{"compound": "FeCoPt2", "space_group": "I4/mmm", "system": "neutral Co_Fe, 32-atom cell, chemical potentials of the pure elements", "method": "DFT (r2SCAN)", "defect formation energy [eV]": 0.59}
{"compound": "AuCu3-type ThSn3", "space_group": "Pm-3m", "method": "DFT (r2SCAN)", "colour CIELAB (L*)": 85, "colour CIELAB (a*)": 0.00, "colour CIELAB (b*)": 2, "colour CIELAB (C*)": 2}
{"compound": "C24H22K2O12P4", "space_group": "P-1", "method": "r²SCAN+rVV10 shifted to the HSE06 gap", "onset of direct absorption at 1 per μm [eV]": 3.93, "calculated onset above band gap [eV]": 0.01, "onset of direct absorption at 10 per μm [eV]": 3.96, "direct absorption at 589 nm [per μm]": 0.00, "efficiency of an ideal solar cell 0.5 μm thick by direct absorption [%]": 0.1}
{"compound": "C14H16CuN6S2", "space_group": "Cmc2_1", "method": "hybrid DFT (HSE06)", "calculated band gap [eV]": 3.16}
{"compound": "Sr3Ir4Ga4", "space_group": "I-43m", "method": "DFT (r2SCAN)", "absorption of a small sphere in water (400 to 700 nm) [μm²/μm³]": 26, "absorption of a small sphere in water (700 to 1350 nm) [μm²/μm³]": 7.3}
{"compound": "W2Rh", "space_group": "Fd-3m", "method": "DFT (PBEsol)", "remark": "without LO-TO splitting", "top optical phonon [cm-1]": 264}
{"compound": "BaMoF6", "space_group": "R-3m", "system": "(11-20) surface, 7.5 Å film", "method": "hybrid DFT (HSE06)", "largest spin moment on one atom [μB]": 1.244}
{"compound": "Ba3AsN(100)", "space_group": "C2/m", "system": "outermost layer BaAs, subsurface 2 Ba", "method": "r²SCAN+rVV10", "outer atoms move out from slab middle (Ba) [Å]": 0.01, "outer atoms move out from slab middle (As) [Å]": -0.43}
{"compound": "Pd4GeSe8", "space_group": "R-3m", "system": "neutral H interstitial, 26-atom cell", "method": "hybrid DFT (HSE06)", "density of states within about 0.4 eV of the Fermi level [states/eV per atom]": 0.314}
{"compound": "PtAsSe4", "space_group": "C2/m", "method": "r²SCAN+rVV10", "mean Bader charge (Pt) [e]": 0.19, "mean Bader charge (As) [e]": 0.63, "mean Bader charge (Se) [e]": -0.21}
{"compound": "K2PdP2", "space_group": "Cmcm", "method": "HSE06 with spin–orbit coupling", "undoped Seebeck coefficient (a, 900 K) [μV/K]": -470, "undoped Seebeck coefficient (b, 900 K) [μV/K]": -70, "undoped Seebeck coefficient (c, 900 K) [μV/K]": 978}
{"compound": "V8O", "space_group": "P4_2/mnm", "method": "r²SCAN+rVV10", "bulk modulus [GPa]": 215}
{"compound": "C15H14O5S", "space_group": "P-1", "method": "r²SCAN+rVV10", "energy above hull [meV/atom]": 246, "cohesive energy [eV/atom]": 4.98, "density [g/cm³]": 1.52}
{"compound": "Rh2IrTe6", "space_group": "C2/m", "method": "DFT (r2SCAN)", "nearest neighbours (Rh–Te) [Å]": 2.61, "nearest neighbours (Ir–Te) [Å]": 2.67}
{"compound": "Ba4As2O", "space_group": "I4mm", "method": "r²SCAN+rVV10 shifted to the HSE06 gap", "refractive index at long wavelengths": 2.75, "electronic permittivity": 7.57, "refractive index at 589 nm": 3.19, "birefringence at long wavelengths": 0.039, "birefringence at 589 nm": 0.231, "onset of direct absorption at 1 per μm [eV]": 1.26}
{"compound": "Ba2MgBi2", "space_group": "Cmc2_1", "method": "r²SCAN+rVV10", "volume [Å³/atom]": 39.8}
{"compound": "TiV2Si6", "space_group": "C222", "method": "DFT (r2SCAN)", "interband ε2 (0.5 eV)": 46, "interband ε2 (0.75 eV)": 26, "interband ε2 (1 eV)": 21, "interband ε2 (1.25 eV)": 18, "interband ε2 (1.5 eV)": 16, "interband ε2 (2 eV)": 24}
{"compound": "Cs3Pr3NpS8", "space_group": "R-3m", "method": "r²SCAN+rVV10", "energy of formation [eV/atom]": -2.06}
{"compound": "Ca3Zn4Ga4", "space_group": "Immm", "method": "DFT (r2SCAN)", "permittivity at 633 nm (ε1)": -7.8, "permittivity at 633 nm (ε2)": 17}
{"compound": "(NH4)3NaSn4F12(01-1)", "space_group": "P1", "method": "DFT (r2SCAN)", "surface energy [J/m2]": 0.23}
{"compound": "Y3AlO", "space_group": "Pm-3m", "method": "DFT (LDA)", "volume [Å³/atom]": 19.8}
{"compound": "Ag2GeSiSe4", "space_group": "Pmn2_1", "method": "r²SCAN+rVV10", "electron density of states mass [m_e]": 1.0, "effective density of conduction states at 300 K [per cm³]": 2.6e+19, "distance to the next conduction band [eV]": 0.08, "hole mass [m_e]": 0.52, "hole density of states mass [m_e]": 1.4, "effective density of valence states at 300 K [per cm³]": 4.1e+19}
{"compound": "β-SiB3", "system": "Ga_Si, 8h site at (0, 0.15, 0.0), under the most favorable growth conditions for the defect", "method": "r²SCAN with HSE06 band edges", "remark": "further charges may be stable", "formation energy with Fermi level at valence band top (charge 0) [eV]": 0.82, "formation energy with Fermi level at valence band top (charge -1) [eV]": 1.91}
{"compound": "Cs2KUBr6", "space_group": "Fm-3m", "method": "r²SCAN+U", "other spins edge below the valence band top [eV]": 2.63, "other spins edge above the conduction band bottom [eV]": 0.04}